DFT-r2SCAN predicts that Na2N2O3·H2O (space group Pbcm) has a m*$_{DOS}$ (electrons) of 15 m_0, a conduction band effective density of states N$_{c}$ at 300 K of 1.4e+21 cm^-3, an energy separation between the two lowest conduction bands of 0.00 eV, an effective mass of holes of 4.7 m_0, a hole DOS effective mass of 5.3 m_0 and a hole effective density of states (Nv) at 300 K of 3e+20 cm^-3.

r²SCAN+rVV10 with HSE06 band edges predicts that a GaSb (110) [F$\bar{4}$3m]/Cu$_{3}$VSe$_{4}$ (110) [P$\bar{4}$3m] junction has a VBO (film − the substrate) of 0.678 eV and a CBO (film − the substrate) of -0.404 eV.

DFT-r2SCAN predicts that HfNi$_{2}$Sb (space group P6$_{3}$/mmc, hexagonal) has a magnetization M of 0.0 Bohr magnetons per atom.

DFT-r2SCAN predicts that Co$_{3}$Cu$_{4}$Hf$_{2}$ (space group Fmmm, orthorhombic) has a cell volume per atom of 13 Å³ per atom.

DFT-r2SCAN gives AuLi$_{3}$O$_{3}$ (space group P4$_{2}$/mnm, tetragonal) a theoretical spin-orbit-corrected direct band-gap energy of 2.53 eV.

DFT-PBEsol predicts that CoCu$_{2}$Ni$_{3}$ (11$\bar{2}$0) (space group P3m1, trigonal) (t$_{film}$ = 4.9 Å) has an average DOS within approximately ±0.2 eV of the Fermi level of 1.175 states/eV per atom, a spin polarization near the Fermi level of -67.61 % and a largest on-site spin moment of 1.943 μ_B.

DFT-r2SCAN predicts that Co$_{6}$IrPt (space group P$\bar{6}$m2, hexagonal) has a D(E$_{F}$) with spin-orbit interaction of 0.78 per eV per atom and a cohesive energy E$_{c}$ including the spin-orbit interaction of 4.95 eV per atom.

DFT-r2SCAN gives AgCuNSr$_{2}$ (space group P4/mmm, tetragonal) a magnitude of the N quadrupole coupling constant of 1.82 MHz and a frequency of the uppermost N NQR line of 1.36 MHz.